{"compound": "orthorhombic Co1 Fe1 P1", "space_group": "Pnma", "method": "DFT (r2SCAN)", "unit cell volume (12 atoms) [Å³]": 129.0}
{"compound": "wurtzite ZnSe", "space_group": "P63mc", "method": "DFT (LDA)", "unit cell volume (Z = 2) [Å³]": 89.22, "volume per atom [Å³]": 22.31}